| Formula | Space group | Theory | Result |
|---|---|---|---|
| Cr3PdTe8 | #166 | r2SCAN+rVV10 | exfoliation energy 23.2 meV/Å²; exfoliation energy 97 meV/atom; exfoliation energy from a better stacking 26.5 meV/Å²; layer states at Fermi level 0.28 per eV per atom; layer work function 5.35 eV |
| NiCa | #166 | r2SCAN+rVV10 | exfoliation energy 55.8 meV/Å²; exfoliation energy 185 meV/atom; layer states at Fermi level 0.66 per eV per atom; layer work function 3.02 eV; layer net moment 0.36 μB per formula unit |
| BiAtCl2 | #12 | r2SCAN+rVV10 | exfoliation energy 11.4 meV/Å²; exfoliation energy 64 meV/atom; layer ionisation energy 6.86 eV |
| carbon | #71 | r2SCAN+rVV10 | exfoliation energy 15.1 meV/Å²; depth of a free layer's highest filled level below the vacuum's 5.46 eV; net moment of a free layer 0 μB per nm²; computed excess of a free layer's least direct gap over its band gap 0.17 eV; computed excess of a free layer's band gap over the crystal's 0.18 eV |